First-principles data

[DFT-HSE06] Be2Si2P3Sb (space group C2): volume of the unit cell = 292.2 Å³, number of formula units Z = 2
[r2SCAN+rVV10] TaS (space group P6_3/mmc): volume of the unit cell (Z = 2) = 60.99 Å³